TbGaH₂ (Cmcm) | r2SCAN meta-GGA | volume per atom 12.0 Å³/atom
BaCu₂AlS₄ (I222) | r2SCAN meta-GGA | volume per atom 22.2 Å³/atom